crystal, symmetry, case, functional, remark, surface ionization potential [eV]
Ag2CdSnSe3S, Cm, "(111) surface, ending in Se over Sn, from the bulk band edges", HSE06, -, 5.87
SrHI, P4/nmm, "sheet, 1 layer", MVS, -, 7.05
YBiO3, R-3, (0001) surface, r²SCAN, -, 4.83
BaAg2SnTeSe3, "P1, triclinic", "(-1 1 1)-oriented surface, TeSe-terminated, with BaAg beneath, from the bulk band edges", HSE06, -, 4.82
double perovskite NaNd2IrO6, -, "(0 0 1)-oriented surface, NdO-terminated, with NdO beneath, from the bulk band edges", HSE06, 4f levels left out, 4.28
Y2MgHfO6, P21/c, "(10-1) surface, ending in 2 O over O, from the bulk band edges", HSE06, -, 6.99
Ag2ZnGeTe4, "I-4, tetragonal", "(0 0 1)-oriented surface, terminated by half a layer of AgZn, with 2 Te beneath, from the bulk band edges", r²SCAN+rVV10, -, 4.30
cristobalite-like germanium diselenide, "I-42d, tetragonal", "(1 1 0)-oriented surface, terminated by half a layer of GeSe2, with GeSe2 beneath, from the bulk band edges", HSE06, -, 6.43